When RuSbTe [Pmn21, #31] is calculated with r2SCAN meta-GGA (remark: has imaginary modes; without LO-TO splitting), the highest zone-center phonon is 215 cm⁻¹.
We ran r2SCAN meta-GGA on LaRhIrO6 [P-31c] and found that its nearest neighbours (Ir–O) is 1.95 Å, its nearest neighbours (Rh–O) is 2.00 Å and its nearest neighbours (La–O) is 2.44 Å.
When a neutral tin-site vacancy in MnSn2 [I4/mcm, #140] (Sn-rich conditions) is calculated with r2SCAN meta-GGA, the unrelaxed formation energy is 1.07 eV and the change of net moment is 0.0 μB.
When Mg4SeTe3 [P-4m2, #115] is calculated with derived from AMSET without the carriers' screening of phonons (r2SCAN's bands fitted to HSE06's, with spin-orbit coupling), and from the phonons' Boltzmann equation (r2SCAN+rVV10), the peak figure of merit with holes at 600 K for the lattice scaled from 300 K is 0.081.
We ran r2SCAN+U on Fe2O16P5 [P2/c, #13] and found that its electrons per atom (filled shells, Fe 3d) is 5.6, its band centre from the Fermi level (filled shells, Fe 3d) is -5.78 eV, its electrons per atom (filled shells, P 3p) is 1.1, its band centre from the Fermi level (filled shells, P 3p) is -5.70 eV, its electrons per atom (filled shells, O 2p) is 5.0 and its band centre from the Fermi level (filled shells, O 2p) is -3.09 eV.
When CSi3 [Cmcm, #63] is calculated with r2SCAN meta-GGA, the computed band gap is 0.00 eV.
When BaNb5O8 [P4/m, #83] is calculated with r2SCAN meta-GGA, the formation energy is -2.72 eV per atom.
We ran r2SCAN meta-GGA on AsHf4InN2 [P-6m2, #187] and found that its bulk modulus is 166 GPa.